At the r²SCAN+rVV10 level, CS2 [Pa-3] shows a mean electron mass of 2.02 electron masses.
According to r²SCAN+rVV10, Pa3TeBr7 [P3m1] has a mean electron mass of 6.90 electron masses.
At the mTASK level, YAgSSe [P2_1] (under an applied pressure of 4 GPa) shows a mean electron mass of 0.42 electron masses.
At the DFT-PBEsol level, Ba4CaTe5 [R-3m] shows a mean electron mass of 0.35 electron masses.